With r²SCAN, we obtain for TiTa3S8 [P2/m] a ratio of the second-greatest to the greatest of the three principal plasma energies of 0.52, a share of sunlight that a flat surface absorbs of 56 %, a plasmonic quality −ε1/ε2 at 1064 nm of 0.03, a reflectance at 1064 nm of 49 % and a contrast of the reflectance between polarisations at 1064 nm of 33 points.
With r2SCAN+rVV10, we obtain for tin(100) deposited on chromium aluminum carbide (10-10), lattice match 3 a work of separation of 1.56 J/m², a shortest distance across of 2.60 Å and a contact potential of -0.385 eV.